r2SCAN+rVV10 run on SrSn(010) (Cmcm)/Ga3PO7(11-20) (R3m), coincidence cell 2 finished: shortest interfacial contact distance = 2.42 Å, interface dipole barrier = -2.07 eV